Calculated properties

tetragonal NbRhAuZn (space group No. 119) by PET-OMat-S (machine-learned potential) => lowest Γ-point phonon frequency excluding acoustic modes (imaginary reported as negative) 105.3 cm⁻¹
NaAuF4 (space group I4/mcm) by DFT (LDA) => lowest Γ-point phonon frequency excluding acoustic modes (imaginary reported as negative) 66.06 cm⁻¹
trigonal InAl₃P₂Sb₂ (space group No. 156) by DFT-r2SCAN => lowest Γ-point phonon frequency excluding acoustic modes (imaginary reported as negative) 45.03 cm⁻¹
rhombohedral ZnAlPS (space group No. 160) by DFT-PBEsol => lowest Γ-point phonon frequency excluding acoustic modes (imaginary reported as negative) 84.89 cm⁻¹, one-third of the trace of the high-frequency dielectric tensor 7.139, long-wavelength refractive index n_∞ averaged over polarisation directions 2.672